Calculations on V2MoO8 (C2/m, monoclinic) with DFT-r2SCAN yield an average discharge voltage to a 0.05 V cutoff vs. Li metal of 1.39 V, a Li storage capacity down to 0.05 V of 1316 mAh/g and a volumetric change when discharged against lithium to a 0.05 V cut-off of 70 %.